rhombohedral SrCaO2 (R-3m), periodic 1/1 multilayer by DFT-r2SCAN => K0 104 GPa
monoclinic Mg3CuGa3 (C2/m) by DFT-r2SCAN => K0 64 GPa
triclinic ScPSe2S2 (P-1) by r2SCAN+rVV10 => K0 26 GPa
Rb2PdH2 (I4/mmm) by DFT-PBEsol => K0 17 GPa
CdTiAl2 (P4/mmm) by DFT-HSE06 => K0 105 GPa
rhombohedral MgBe5N4 (R3m) by DFT-r2SCAN => K0 203 GPa
monoclinic Ag2HgSnTeS3 (Cm) by DFT-r2SCAN => K0 46 GPa
tetragonal NiPdAg (P4/nmm) by DFT-r2SCAN => K0 151 GPa